First-principles data

Sc2HfFe9 in R-3m
functional: r2SCAN + spin-orbit coupling
orbital contribution to the Sc magnetic moment with spins oriented along the c axis: -0.002 Bohr magnetons
scandium orbital moment m_orb for S ∥ a: -0.004 Bohr magnetons

V2RhIr in P4/mmm
functional: r2SCAN + spin-orbit coupling
m_orb(V) for M ∥ [1 −1 0]: -0.007 Bohr magnetons